Task: estimate the DFT (PBEsol) result for Ag2CuAl3 [P3m1].
Answer: volume 15.5 Å³/atom

Task: estimate the DFT (r2SCAN) result for LiZnInAsP [Pmm2].
Answer: volume 20.6 Å³/atom

Task: estimate the SevenNet-l3i5+D3(BJ) (machine-learned potential) result for BaTiAs2O8 [C2/m].
Answer: volume 15.0 Å³/atom

Q: What does DFT (r2SCAN) give for Zr5AgSn3 [P63/mcm]?
A: The volume is 21.8 Å³/atom.